DFT results

Crystal, Method, Remark, "Effective gate work function φm,eff [eV]"
"crystalline Mo3W/a-ZrO2, interfacial oxygen 7 nm⁻²", r2SCAN meta-GGA, a learned potential made the glass; this method failed its lab check, 4.198
Ti3Sn/a-Al2O3, r2SCAN meta-GGA, a learned potential made the glass; this method failed a lab check: effective work function on HfO₂, 3.63
crystalline AlTa on amorphous Al2O3, r2SCAN meta-GGA, a learned potential made the glass; this method failed its lab check, 3.782
"largely disordered ScY/a-ZrO2, interfacial oxygen 2 nm⁻²", r2SCAN meta-GGA, a learned potential made the glass; this method failed its lab check, 3.577
Cr3Ir/a-HfO2, r2SCAN meta-GGA, a learned potential made the glass; this method failed a lab check: effective work function on HfO₂, 4.08